Computed values

Calculations on BaLaCuTe3 (Pnma) with r²SCAN+rVV10 yield a volume of the conventional unit cell (Z = 4) of 802.6 Å³ and a volume per atom of 33.44 Å³.
With r2SCAN, we obtain for Sr2BiTaO6 (Fm-3m) a unit-cell volume of 617.8 Å³ and a number of atoms in the cell of 40.
With PBE+D3(BJ), we obtain for periclase (magnesia) a unit cell volume (8 atoms) of 74.61 Å³ and a volume per atom of 9.327 Å³.
Calculations on Pd6Ge2P (Pnma) with r2SCAN yield a cell volume V (36 atoms) of 537.5 Å³.
With r2SCAN, we obtain for TiRh2Fe (C2/m) (remark: doubtful: it relaxed to a cell whose proportions differ from the given one's by over 8%) a unit-cell volume (Z = 2) of 111.2 Å³ and a volume per atom of 13.89 Å³.
Calculations on Na2HgS2 (I4/mmm) with PET-OMat-S (machine-learned potential) yield a volume of the unit cell of 267.4 Å³, a number of formula units Z of 2 and a volume per atom of 26.74 Å³.
Calculations on RbKNaCuF6 (F-43m) with r2SCAN yield a unit cell volume (40 atoms) of 564.8 Å³.
With r²SCAN+rVV10, we obtain for C6H7Cl2N (P21/c) a cell volume V (Z = 4) of 711.7 Å³.
Calculations on MgCdZn2Se2S2 (C2) with HSE06 yield a conventional cell volume of 377.0 Å³, a number of formula units Z of 2 and a volume per atom of 23.56 Å³.
With r2SCAN, we obtain for WMoO5 (I4mm) a volume of the unit cell of 247.7 Å³ and a number of formula units Z of 2.
With r2SCAN, we obtain for KNa4InO4 (P-42m) a unit cell volume of 163.0 Å³ and a number of atoms in the cell of 10.
With HSE06, we obtain for PdAlSn (F-43m) a volume of the conventional unit cell of 233.0 Å³ and a number of formula units Z of 4.